DFT results

CsKPdI4 in Pmmm, No. 47 / TM / unit cell volume 313.5 Å³ / number of atoms in the cell 7 / volume per atom 44.79 Å³
Ti4WC4 in I4/m, No. 87 / PBEsol / unit cell volume 196.2 Å³ / number of formula units Z 2
CdTi in P-6m2 / r2SCAN / unit cell volume (6 atoms) 114.4 Å³
gamma-TiAl in P4/mmm / PBE / unit cell volume (Z = 1) 32.45 Å³
ThAgSi in P63/mmc, No. 194 / r2SCAN / unit cell volume 134.2 Å³ / number of atoms in the cell 6
InMgSb in R3m, No. 160 / r2SCAN / unit cell volume (hexagonal axes) 498.0 Å³ / number of formula units Z 6
Ti2TcMn in Fm-3m, No. 225 / PBEsol / unit cell volume 218.1 Å³ / number of formula units Z 4 / volume per atom 13.63 Å³
La2Zn2AlGa in Cm, No. 8 / PET-MAD-S 1.6 (machine-learned potential) / unit cell volume 275.0 Å³ / number of formula units Z 2 / volume per atom 22.92 Å³
CaMg14CoO16 in Pmmm, No. 47 / r2SCAN+U / unit cell volume 308.8 Å³ / number of atoms in the cell 32 / volume per atom 9.650 Å³
Ti3CoZn2 in P4/mmm / r2SCAN / unit cell volume (6 atoms) 86.58 Å³
Fe3Pt2Ni3 in P4mm / PBE / unit cell volume (8 atoms) 101.0 Å³
Ra2FeSbO6 in Fm-3m / r2SCAN+U / unit cell volume 556.8 Å³ / number of formula units Z 4 / volume per atom 13.92 Å³